Computed values

PBEsol predicts that Sc2InGaN4 (space group P2/m) has an average distance from the Ga site to its 6 nearest neighbors of 2.209 Å.